First-principles data

formula; space group; method; result
Y3RuIn3Si2; P-62m; r2SCAN; "EFG tensor eigenvalue V_zz for In -17.5 ×10²¹ V/m²; EFG asymmetry (In) 0.32; absolute value of the nuclear quadrupole coupling constant of indium 327 MHz; highest In NQR frequency 54.0 MHz; EFG tensor eigenvalue V_zz for Si -2.90 ×10²¹ V/m²; EFG asymmetry (Si) 0.00"
Na1 O12 P1 Si2 Ta2; Cc; r2SCAN; "EFG tensor eigenvalue V_zz for Na -1.00 ×10²¹ V/m²; EFG asymmetry (Na) 0.20; absolute value of the nuclear quadrupole coupling constant of sodium 2.51 MHz; highest Na NQR frequency 1.27 MHz; EFG tensor eigenvalue V_zz for P -1.02 ×10²¹ V/m²; EFG asymmetry (P) 0.63"
Co1 Fe6 Rh1; Cmmm; r2SCAN; "EFG tensor eigenvalue V_zz for Co -0.73 ×10²¹ V/m²; EFG asymmetry (Co) 0.40; absolute value of the nuclear quadrupole coupling constant of cobalt 7.44 MHz; highest Co NQR frequency 1.57 MHz; EFG tensor eigenvalue V_zz for Rh 2.23 ×10²¹ V/m²; EFG asymmetry (Rh) 0.40"
AlTiTaO6; P42nm; r2SCAN; "EFG tensor eigenvalue V_zz for Al 0.63 ×10²¹ V/m²; EFG asymmetry (Al) 0.59; absolute value of the nuclear quadrupole coupling constant of aluminum 2.22 MHz; highest Al NQR frequency 0.629 MHz; EFG tensor eigenvalue V_zz for Ti 1.84 ×10²¹ V/m²; EFG asymmetry (Ti) 0.95"
C14H6Cl2CuN2O8; P-1; r2SCAN+rVV10; "EFG tensor eigenvalue V_zz for Cu -13.6 ×10²¹ V/m²; EFG asymmetry (Cu) 0.04; absolute value of the nuclear quadrupole coupling constant of copper 72.6 MHz; highest Cu NQR frequency 36.3 MHz"
Ir1 O6 Ra2 Zn1; Fm-3m; r2SCAN; "EFG tensor eigenvalue V_zz for Ra 1.61 ×10²¹ V/m²; EFG asymmetry (Ra) 0.00; EFG tensor eigenvalue V_zz for Zn -0.046 ×10²¹ V/m²; EFG asymmetry (Zn) 0.00; absolute value of the nuclear quadrupole coupling constant of zinc 0.134 MHz; highest Zn NQR frequency 0.040 MHz"
Fe4 Rh1; C2/m; r2SCAN; "EFG tensor eigenvalue V_zz for Rh -2.25 ×10²¹ V/m²; EFG asymmetry (Rh) 0.38"
C22H20N2O18U2; P-1; r2SCAN+rVV10; "EFG tensor eigenvalue V_zz for N 1.58 ×10²¹ V/m²; EFG asymmetry (N) 0.45; absolute value of the nuclear quadrupole coupling constant of nitrogen 0.780 MHz; highest N NQR frequency 0.673 MHz; EFG tensor eigenvalue V_zz for U 98.8 ×10²¹ V/m²; EFG asymmetry (U) 0.31"